First-principles data

We ran r2SCAN+rVV10 on Bi5MnLa3 (space group P63/mcm) and found that its calculated energy gap including spin-orbit interaction is 0.00 eV. We ran r2SCAN+rVV10 on PuHI (space group P4/nmm) and found that its calculated energy gap including spin-orbit interaction is 0.00 eV. When InCrTe2 (space group P-3m1) is calculated with r2SCAN+rVV10, the calculated energy gap including spin-orbit interaction is 0.00 eV. When NiTeSe (space group Cm) is calculated with HSE06, the calculated energy gap including spin-orbit interaction is 0.00 eV.